crystal	symmetry	functional	colour CIELAB (L*)	colour CIELAB (a*)	colour CIELAB (b*)	colour CIELAB (C*)
Sc₂CrC₃	Pbam	r²SCAN	69	1	6	6
Hf₂RhGa₂	C2/m	r²SCAN	77	2	6	6
SrAg9Sn2	R-3m	r²SCAN	89	-2	12	12
La2Mg3Sn4	Cmce	r²SCAN	79	-1	1	1
TiCu₄ZnGa₂	P4/mmm	r²SCAN	81	0.00	3	3
SrYMg₄	F4̄3m	r²SCAN	75	22	-1	22
iron diantimonide (FeSb₂)	I4/mcm	r²SCAN	83	2	1	3
ordered LaIn₀.₅Ga₁.₅	Fmmm	r²SCAN	72	2	-4	4
La₃AgAl₃Sn₂	P6̄2m	r²SCAN	80	1	1	2
Ba₂In₂Sn₃	C2/m	r²SCAN	81	0.00	-1	1
Sc₄MnPt₅	P4/mmm	r²SCAN	78	0.00	29	29
LuRhIn	Pnma	r²SCAN	77	2	-6	6
MnIrCuGa	F4̄3m	r²SCAN	82	-5	0.00	5
CuSnSbS4	Imma	r²SCAN	66	-1	-7	7
Ca₆Pt₅	Immm	r²SCAN	84	-1	10	10
LaNiRhGaAs	P4/nmm	r²SCAN	76	-2	6	6